Simulation summary

DFT (r2SCAN) run on amorphous B64Si23Mg13 oxide (remark: a learned potential made the glass) finished: static relative permittivity = 4.11
DFT (r2SCAN) run on amorphous Zn₀.₇₃Al₀.₂₇Ox (remark: a learned potential made the glass) finished: static relative permittivity = 10.985
DFT (r2SCAN) run on amorphous Al54Si28B18 oxide (remark: a learned potential made the glass) finished: static relative permittivity = 5.566
DFT (r2SCAN) run on amorphous Nb69Ti31 oxide (remark: a learned potential made the glass) finished: static relative permittivity = 26.571
DFT (r2SCAN) run on amorphous Al₀.₅₃Ge₀.₃₆Sr₀.₁₁Ox (remark: a learned potential made the glass) finished: static relative permittivity = 9.251
DFT (r2SCAN) run on amorphous Si₀.₅₂La₀.₂₅Ba₀.₂₃Ox (remark: a learned potential made the glass) finished: static relative permittivity = 11.3
DFT (r2SCAN) run on amorphous Hf₀.₄₈Al₀.₂₈Si₀.₂₄Ox (remark: a learned potential made the glass) finished: static relative permittivity = 11.723
DFT (r2SCAN) run on amorphous HfSiOx (Hf:Si = 71:29) (remark: a learned potential made the glass) finished: static relative permittivity = 13.412
DFT (r2SCAN) run on amorphous Zr₀.₉₄Al₀.₀₆Ox (remark: a learned potential made the glass) finished: static relative permittivity = 23.427
DFT (r2SCAN) run on amorphous Se₀.₅₃As₀.₂₉Te₀.₁₈ (remark: a learned potential made the glass) finished: static relative permittivity = 15.165
DFT (r2SCAN) run on amorphous TiGeSiOx (Ti:Ge:Si = 49:39:12) (remark: a learned potential made the glass) finished: static relative permittivity = 10.071
DFT (r2SCAN) run on amorphous Al₀.₆Ti₀.₄Ox (remark: a learned potential made the glass) finished: static relative permittivity = 15.647
DFT (r2SCAN) run on amorphous Ta₀.₅₄Zn₀.₃Si₀.₁₆Ox (remark: a learned potential made the glass) finished: static relative permittivity = 14.040
DFT (r2SCAN) run on amorphous AlBOx (Al:B = 70:30) (remark: a learned potential made the glass) finished: static relative permittivity = 6.734
DFT (r2SCAN) run on amorphous SiNH (atomic ratio Si:N:H = 71:18:11, 2.318 g/cc) (remark: a learned potential made the glass) finished: static relative permittivity = 12.916
DFT (r2SCAN) run on amorphous Ta₀.₅₅Ti₀.₃₂Si₀.₁₃Ox (remark: a learned potential made the glass) finished: static relative permittivity = 15.882